{"compound": "Zr2Ru", "space_group": "I4/mcm", "method": "r2SCAN", "volume of the conventional unit cell [Å³]": 242.6, "number of formula units Z": 4, "volume per atom [Å³]": 20.22}
{"compound": "spiroffite-type Co2Te3O8", "method": "PBEsol", "volume of the conventional unit cell [Å³]": 720.9, "number of atoms in the cell": 52, "volume per atom [Å³]": 13.86}
{"compound": "Al2Ta4CN", "space_group": "P-3m1, No. 164", "method": "r2SCAN", "volume of the conventional unit cell [Å³]": 111.9, "number of formula units Z": 1, "volume per atom [Å³]": 13.99}
{"compound": "Np2PdNaS4", "space_group": "Cmcm, No. 63", "method": "r2SCAN", "volume of the conventional unit cell [Å³]": 733.4, "number of formula units Z": 4}
{"compound": "YLiK2F6", "space_group": "Fm-3m, No. 225", "method": "r2SCAN", "volume of the conventional unit cell (Z = 4) [Å³]": 588.0}
{"compound": "In2Ga2AlAs5", "space_group": "Imm2", "method": "PBEsol", "volume of the conventional unit cell [Å³]": 495.6, "number of atoms in the cell": 20}
{"compound": "Mn2K3O8", "space_group": "R-3m, No. 166", "method": "PBEsol", "volume of the conventional unit cell (hexagonal axes) [Å³]": 597.1, "number of atoms in the cell": 39}
{"compound": "YIF8", "space_group": "P2_1, No. 4", "method": "r2SCAN+rVV10", "volume of the conventional unit cell (20 atoms) [Å³]": 315.6}
{"compound": "Sn2ZnZr", "space_group": "P4/mmm, No. 123", "method": "HSE06", "volume of the conventional unit cell (Z = 1) [Å³]": 84.44}
{"compound": "CdZn2Mn6V3", "space_group": "Cmmm, No. 65", "method": "PBEsol", "remark": "doubtful", "volume of the conventional unit cell (Z = 2) [Å³]": 302.0, "volume per atom [Å³]": 12.58}
{"compound": "Co2CaO4", "space_group": "Fd-3m, No. 227", "method": "PBEsol", "volume of the conventional unit cell [Å³]": 589.3, "number of atoms in the cell": 56}
{"compound": "spinel cadmium thioaluminate", "method": "PBEsol", "volume of the conventional unit cell [Å³]": 1078, "number of atoms in the cell": 56}